First-principles data

PBEsol+DMFT predicts that the (11-20) facet of Ni5Pd (P-6m2, No. 187) (3.8 Å thick film) has an electronic heat capacity coefficient γ of 257.16 mJ/(mol K²).
PBEsol+DMFT predicts that Co2Fe (C2/c) has an electronic heat capacity coefficient γ of 33.15 mJ/(mol K²).
r²SCAN gives ZrNbMn (I4mm) an energy above hull of 162 meV/atom, a cohesive energy of 5.04 eV/atom, a states at Fermi level of 0.60 per eV per atom, an unenhanced Sommerfeld coefficient of 4.26 mJ/(mol K²) and a density of 7.12 g/cm³.
r²SCAN gives Ag14GaSn (Amm2) an energy above hull of 25 meV/atom, a cohesive energy of 2.87 eV/atom, a states at Fermi level of 0.26 per eV per atom, an unenhanced Sommerfeld coefficient of 9.8 mJ/(mol K²), a density of 9.99 g/cm³ and a formation energy with spin-orbit coupling of 0.021 eV/atom.
r²SCAN predicts that FeCaGe (P4/nmm, No. 129) has an energy above hull of 99 meV/atom, a cohesive energy of 3.95 eV/atom, a states at Fermi level of 0.017 per eV per atom, an unenhanced Sommerfeld coefficient of 0.12 mJ/(mol K²) and a density of 4.65 g/cm³.
r²SCAN+U predicts that Mn3Cd2O8 (C2/m, No. 12) has a vibrational entropy (50 K) of 13 J/(mol K), a vibrational entropy (100 K) of 51 J/(mol K), a vibrational entropy (200 K) of 139 J/(mol K), a vibrational entropy (298 K) of 224 J/(mol K), a vibrational entropy (600 K) of 415 J/(mol K) and a vibrational entropy (1000 K) of 571 J/(mol K).
r²SCAN predicts that Ni8Ge2B3 (Pmmn) has an energy above hull of 0.0 meV/atom, a cohesive energy of 5.19 eV/atom, a states at Fermi level of 0.24 per eV per atom, an unenhanced Sommerfeld coefficient of 7.3 mJ/(mol K²) and a density of 8.40 g/cm³.
r²SCAN predicts that LaRh3GaB (Cmcm) has an energy above hull of 72 meV/atom, a cohesive energy of 5.62 eV/atom, a states at Fermi level of 0.16 per eV per atom, an unenhanced Sommerfeld coefficient of 2.34 mJ/(mol K²) and a density of 8.57 g/cm³.